| Formula | Space group | Case | Theory | Result | measured |
|---|---|---|---|---|---|
| ordered AlP<sub>0.6</sub>Sb<sub>0.4</sub> | #119 | - | BEEF-vdW | min. optical phonon freq. at Γ (imag. as negative) 54.15 cm^-1 | - |
| Ag<sub>2</sub>MgSiS<sub>3</sub>Se | #8 | - | MACE-MPA-0 (machine-learned potential) | min. optical phonon freq. at Γ (imag. as negative) 44.53 cm^-1 | - |
| Ba<sub>2</sub>ZnH<sub>6</sub> | #164 | - | PBEsol+D3(BJ) | min. optical phonon freq. at Γ (imag. as negative) 105.7 cm^-1; ε<sub>∞</sub> (isotropic average) 6.420; mean long-wavelength refractive index 2.534; double refraction (n<sub>e</sub> − n<sub>o</sub>) -0.065 | - |
| BaMg2Cu2 | I4/mmm | -0.75% uniaxial strain along [001] | r2SCAN | min. optical phonon freq. at Γ (imag. as negative) 93.90 cm^-1 | - |
| Nb<sub>5</sub>Mo<sub>3</sub> | #123 | - | HSE06 | min. optical phonon freq. at Γ (imag. as negative) 42.09 cm^-1 | - |
| LiYPdSi | #216 | - | PBEsol | min. optical phonon freq. at Γ (imag. as negative) 160.6 cm^-1; double refraction (n<sub>e</sub> − n<sub>o</sub>) 0.000 | - |
| BaAs2Te4 | R-3m | - | rVV10 | min. optical phonon freq. at Γ (imag. as negative) 28.75 cm^-1 | - |
| InZr<sub>3</sub> | #139 | - | PBEsol | min. optical phonon freq. at Γ (imag. as negative) 127.5 cm^-1; basal-plane ρ<sub>e</sub>-ph at 300 K 37.65 uOhm cm; phonon-induced electrical resistivity in the c direction at 300 K 88.66 uOhm cm; electron-phonon coupling constant λ 0.594; 300 K electron mean free path 2.985 nm | - |
| L12-ordered CrPt<sub>3</sub> | - | +2.25% biaxial strain parallel to (110), zero out-of-plane strain | PBEsol | min. optical phonon freq. at Γ (imag. as negative) 109.3 cm^-1 | - |
| CaZrIr2 | P4/mmm | - | HSE06 | min. optical phonon freq. at Γ (imag. as negative) 89.85 cm^-1 | - |
| Sr2Pd2Ag | Immm | - | PBEsol | min. optical phonon freq. at Γ (imag. as negative) 71.31 cm^-1 | - |
| ScGaAlN3 | Imm2 | - | PET-OMat-S (machine-learned potential) | min. optical phonon freq. at Γ (imag. as negative) 91.26 cm^-1 | - |
| AgMg<sub>3</sub>Zn<sub>2</sub> | #38 | - | LDA | min. optical phonon freq. at Γ (imag. as negative) 101.4 cm^-1 | - |
| Ruddlesden-Popper Ba<sub>4</sub>Pb<sub>3</sub>O<sub>10</sub> | - | - | MACE-MPA-0 (machine-learned potential) | min. optical phonon freq. at Γ (imag. as negative) 39.58 cm^-1 | - |
| VW<sub>3</sub>CN<sub>3</sub> | #38 | - | PBEsol | min. optical phonon freq. at Γ (imag. as negative) 139.7 cm^-1; electron-phonon coupling constant λ 0.488; 300 K electron mean free path 6.415 nm | - |
| In4Al3As2Sb5 | R3m | +2% uniaxial strain along [0001] | r2SCAN | min. optical phonon freq. at Γ (imag. as negative) 24.22 cm^-1 | - |
| Ge<sub>2</sub>N<sub>2</sub>O | #36 | - | PBEsol | min. optical phonon freq. at Γ (imag. as negative) 136.3 cm^-1; ε<sub>∞</sub> (isotropic average) 4.159; mean long-wavelength refractive index 2.039 | Ge2N2O (phase not stated): refractive index 1.8 (film, GeO2 layer nitrided by long ammonia anneal) |
| LiICl | #1 | - | PBEsol | min. optical phonon freq. at Γ (imag. as negative) 14.66 cm^-1; ε<sub>∞</sub> (isotropic average) 3.549; mean long-wavelength refractive index 1.884 | - |
| ZrNb2W3 | P4/mmm | on the lattice of MoNb2W3 | PET-MAD-S 1.6 (machine-learned potential) | min. optical phonon freq. at Γ (imag. as negative) 72.01 cm^-1 | - |
| Pt<sub>2</sub>B | #194 | under biaxial strain of +1.5% in the (0001) plane | PET-OMat-S (machine-learned potential) | min. optical phonon freq. at Γ (imag. as negative) 25.06 cm^-1 | - |
| TaSi<sub>2</sub> | #70 | shear strain of +4.5% between the [100] and [001] directions | r2SCAN | min. optical phonon freq. at Γ (imag. as negative) 148.2 cm^-1 | - |
| Y<sub>3</sub>O<sub>4</sub>Br | #123 | - | PBEsol | min. optical phonon freq. at Γ (imag. as negative) -40.57 cm^-1; ε<sub>∞</sub> (isotropic average) 4.425; mean long-wavelength refractive index 2.103; double refraction (n<sub>e</sub> − n<sub>o</sub>) -0.199 | - |
| Ba<sub>4</sub>MgS<sub>5</sub> | #166 | fixed Ba<sub>4</sub>MgSe<sub>5</sub> cell | r2SCAN | min. optical phonon freq. at Γ (imag. as negative) -101.6 cm^-1; ε<sub>∞</sub> (isotropic average) 4.500; mean long-wavelength refractive index 2.121; double refraction (n<sub>e</sub> − n<sub>o</sub>) -0.002 | - |
| Zr<sub>2</sub>TiS<sub>2</sub>Se<sub>4</sub> | #156 | - | r2SCAN+D3(BJ) | min. optical phonon freq. at Γ (imag. as negative) 22.32 cm^-1 | - |